crystal	space group	functional	result
orthorhombic BiSeCl	No. 62	r2SCAN+D3(BJ)	cell volume V 335.4 Å³; number of atoms in the cell 12
BaCu2O2	I41/amd	rev-vdW-DF2	unit cell volume (Z = 4) 330.6 Å³; volume per atom 16.53 Å³
alumotantite (AlTaO4)	-	SevenNet-0 (machine-learned potential)	unit cell volume (24 atoms) 246.8 Å³; volume per atom 10.28 Å³
orthorhombic Ni2Ge	No. 62	r2SCAN meta-GGA	volume of the unit cell 138.7 Å³; number of atoms in the cell 12; volume per atom 11.56 Å³